Computed values

Pt2 Rh1 Y1 Zr2 in No. 107 / PBEsol+DMFT / electronic specific-heat coefficient γ 11.514 mJ/(mol K²)
Co1 Cu4 In1 in No. 6 / PBEsol+DMFT / electronic specific-heat coefficient γ 23.448 mJ/(mol K²)
Si1 Ta1 Ti1 in No. 127, superlattice, 1/1 stacking / PBEsol+DMFT / electronic specific-heat coefficient γ 4.692 mJ/(mol K²)
Mg2 Nb1 O3 in No. 12 / PBEsol+DMFT / electronic specific-heat coefficient γ 16.794 mJ/(mol K²)
Al1 B1 Co1 in No. 129 / PBEsol+DMFT / electronic specific-heat coefficient γ 3.234 mJ/(mol K²)
Co1 Ir3 in No. 139 / PBEsol+DMFT / electronic specific-heat coefficient γ 17.260 mJ/(mol K²)
La3 N3 Ni2 P1 Sb1 in No. 63 / PBEsol+DMFT / electronic specific-heat coefficient γ 5.15 mJ/(mol K²)
nickel selenide (NiSe) in No. 166, 2D sheet, 3-layer slab / PBEsol+DMFT / electronic specific-heat coefficient γ 4.812 mJ/(mol K²)